amorphous HfAl2O5, C on O's site / hybrid DFT (HSE06) (remark: this method missed its lab check; a learned potential made the glass) / σ[ε_vert(-2→-1) − E_VBM] over sites: 0.83 eV
a-Ti33.33O66.67, C_i / hybrid DFT (HSE06) (remark: this method missed its lab check; a learned potential made the glass; only 3 of 6 sites gave a value) / σ[ε_vert(+3→+4) − E_VBM] over sites: 0.93 eV
a-La20Al20O60, holes trapped by the film itself / hybrid DFT (HSE06) (remark: this method missed its lab check; a learned potential made the glass) / σ[ε_vert(+1→0) − E_VBM] over sites: 0.22 eV
amorphous Ta2O5, Lu on Ta's site / hybrid DFT (HSE06) (remark: this method missed its lab check; a learned potential made the glass; only 3 of 6 sites gave a value) / σ[ε_vert(-2→-1) − E_VBM] over sites: 0.28 eV
amorphous La2Hf2O7, S on O's site / hybrid DFT (HSE06) (remark: this method missed its lab check; a learned potential made the glass; only 2 of 6 sites gave a value) / σ[ε_vert(+2→+1) − E_VBM] over sites: 0.18 eV
a-Zr16.67Si16.67O66.67, C_Si / hybrid DFT (HSE06) (remark: this method missed its lab check; a learned potential made the glass) / σ[ε_vert(-2→-1) − E_VBM] over sites: 0.26 eV